Computed values

Crystal & Symmetry & Theory & Result \\
\hline
Cu2Mn3VO8 & R-3m & DFT (PBEsol) & volume of the unit cell (hexagonal axes) 412.3 Å³; number of formula units Z 3 \\
WRu$_5$Al$_4$ & P4/mmm & PET-OMAD-S (machine-learned potential) & volume of the unit cell 134.6 Å³; number of atoms in the cell 10; volume per atom 13.46 Å³ \\
CrRu5 & Cm & DFT (r2SCAN) & volume of the unit cell 158.3 Å³; number of formula units Z 2 \\
CrRh$_2$Pt & P4/mmm & DFT (r2SCAN) & volume of the unit cell 55.96 Å³; number of atoms in the cell 4 \\
CaSn4 & P-3m1 & DFT (r2SCAN) & volume of the unit cell 165.6 Å³; number of formula units Z 1 \\
AlSbBr$_5$ & P$\bar{1}$ & r²SCAN+D4 & volume of the unit cell (14 atoms) 530.9 Å³ \\
HgCdIn$_4$Se$_8$ & F$\bar{4}$3m & DFT (r2SCAN) & volume of the unit cell 1504 Å³; number of formula units Z 4 \\
TaV6Al & Amm2 & DFT (r2SCAN) & volume of the unit cell (Z = 2) 227.0 Å³ \\
TaWMo$_2$P$_4$ & Amm2 & DFT (PBEsol) & volume of the unit cell (16 atoms) 232.1 Å³ \\
Mg$_3$Mn$_2$Te$_5$ & Imm2 & DFT (r2SCAN) & volume of the unit cell (Z = 2) 658.2 Å³ \\
Li$_2$VMo$_3$N$_6$ & Cm & DFT (PBEsol) & volume of the unit cell 216.0 Å³; number of formula units Z 2 \\
Sr3Tl2As4 & C2/m & PET-OMAD-S (machine-learned potential) & volume of the unit cell (18 atoms) 503.5 Å³; volume per atom 27.97 Å³ \\
Dy$_4$PdGa$_{12}$ & Im$\bar{3}$m & DFT (r2SCAN) & volume of the unit cell (Z = 2) 625.3 Å³ \\
ZrTa$_2$MoSi$_8$ & C222 & DFT (PBE) & volume of the unit cell 357.9 Å³; number of formula units Z 2 \\
LiTiVO$_5$ & C2/c & DFT (r2SCAN) & volume of the unit cell (Z = 4) 371.5 Å³ \\
IrBeB & Pmn2$_1$ & DFT (r2SCAN) & volume of the unit cell (Z = 2) 59.88 Å³ \\
AuBSe$_2$ & I$\bar{4}$2d & DFT (r2SCAN) & volume of the unit cell (16 atoms) 303.6 Å³ \\
Ni$_4$Cu$_5$ & I4/mmm & DFT (r2SCAN) & volume of the unit cell (Z = 2) 197.6 Å³ \\
Mo$_2$SnSe$_6$ & Cm & rev-vdW-DF2 & volume of the unit cell 404.3 Å³; number of atoms in the cell 18 \\
In$_2$Te$_5$ & I4/m & AM05 & volume of the unit cell (14 atoms) 483.4 Å³ \\
cubic CdS & F$\bar{4}$3m & vdW-DF-cx & volume of the unit cell 199.8 Å³; number of atoms in the cell 8 \\
arsenopyrite-type FeAsTe & - & hybrid DFT (HSE06) & volume of the unit cell 211.0 Å³; number of atoms in the cell 12 \\
Ta4N & Pm-3m & AM05 & volume of the unit cell 76.59 Å³; number of atoms in the cell 5 \\
wurtzite HgS & P6$_3$mc & PBE+D3(BJ) & volume of the unit cell (Z = 2) 104.4 Å³ \\